At the DFT (r2SCAN) level, rhombohedral Ba7Nb(BO3)6 (R-3, rhombohedral) shows a second-order elastic constant C15 of 3.4 GPa.
According to DFT (r2SCAN), cubic La3InB (Pm-3m, cubic) has a second-order elastic constant C11 of 75.1 GPa, a second-order elastic constant C12 of 31.9 GPa and a second-order elastic constant C44 of 27.1 GPa.
At the r2SCAN+rVV10 level, triclinic C12H20N14Ni (P-1, triclinic) shows a second-order elastic constant C11 of 53.3 GPa, a second-order elastic constant C12 of 7.0 GPa, a second-order elastic constant C13 of 18.3 GPa, a second-order elastic constant C22 of 31.6 GPa, a second-order elastic constant C23 of 15.3 GPa and a second-order elastic constant C33 of 27.4 GPa.
According to DFT (r2SCAN), Ca5P4 (Cmce) has a second-order elastic constant C11 of 114 GPa, a second-order elastic constant C12 of 23.9 GPa, a second-order elastic constant C13 of 25.3 GPa, a second-order elastic constant C22 of 116 GPa, a second-order elastic constant C23 of 29.3 GPa and a second-order elastic constant C33 of 112 GPa.